Computed values

formula; space group; case; theory; remark; result
weberite-type Sm3TaO7; C2221, No. 20; -; DFT (r2SCAN); -; "rms displacement at 298 K (O, a) 0.100 Å; rms displacement at 298 K (O, b) 0.085 Å; rms displacement at 298 K (O, c) 0.078 Å"
Pmc21 AlGaN2(100) [wurtzite (11-20)]/Pbca HfO2(010) heterostructure; -; -; r²SCAN+rVV10 with HSE06 band edges; -; "valence offset (film less substrate) 1.24 eV; conduction offset (film less substrate) -0.38 eV"
TiB2/CdTe(110) stack; -; -; DFT (r2SCAN); -; interface energy 1.79 J/m²
La2MnZnAs2Se2; P-4m2, No. 115; -; BLYP; not the ground state; net moment 0.00 μB per atom
CsBiCr2O8; P-3; -; r²SCAN shifted to the HSE06 gap; -; "onset of direct absorption at 1 per μm 3.48 eV; theoretical onset above band gap 0.26 eV; onset of direct absorption at 10 per μm 3.49 eV; direct absorption at 589 nm 0.00 per μm; efficiency of an ideal solar cell 0.5 μm thick by direct absorption 1.2 %"
YZrO3; C2; -; DFT (r2SCAN); -; "largest longitudinal e 0.72 C/m²; largest longitudinal d 4.1 pC/N; largest shear d 9.1 pC/N; size of hydrostatic d 1.5 pC/N; largest longitudinal g 17.7 mV m/N; largest thickness coupling k2 0.9 %"
CaY3Se4; I4/mmm, No. 139; -; r²SCAN+rVV10, from the optical spectrum; -; plasma energy of the free electrons 4.97 eV
CaSnSb2O8; C2/m, No. 12; on the lattice of SrSnSb2O8; DFT (r2SCAN); -; "mean distance to the nearest neighbour 1.941 Å; mean distance from the Ca site to its 6 nearest neighbours 2.500 Å"